Calculated properties

SnMgCu2Se4 (I-42m) / r²SCAN / electron mass m* in the basal (ab) plane 0.087 m₀ / electron effective mass me* along the c direction 0.080 m₀
Sn2TeSe (Pmc21) / r²SCAN+rVV10 / electron effective mass me* along the c direction 0.087 m₀ / electron effective mass along the b axis 0.47 m₀ / effective mass of electrons along the crystallographic a axis 0.58 m₀
IrSrNa2O4 (I-4m2) / r²SCAN / electron mass m* in the basal (ab) plane 18 m₀ / electron effective mass me* along the c direction 42 m₀
Sr3O5H4 (P-3m1) / r²SCAN+rVV10 / electron mass m* in the basal (ab) plane 0.47 m₀ / electron effective mass me* along the c direction 0.52 m₀